Simulation summary

## Cd3ZnSe4 in Amm2, +1.2% shear strain between [010] and [100]
r²SCANh results
calculated min. direct gap: 1.655 eV
ΔE vs. the undeformed cell: 0.128 meV atom⁻¹
shear stress: 0.127 GPa

## Ta5GaAlSn in Fmmm, #69
r2SCAN results
ω_p: 2.77 eV
Fermi-surface rms average of v_F: 2.97 ×10⁵ m/s
ρ_0λ product: 20.4 ×10⁻¹⁶ Ω m²
smallest principal plasma frequency: 2.36 eV
maximum plasma frequency: 3.28 eV
figure of merit ρλ along the optimal transport axis: 16.2 ×10⁻¹⁶ Ω m²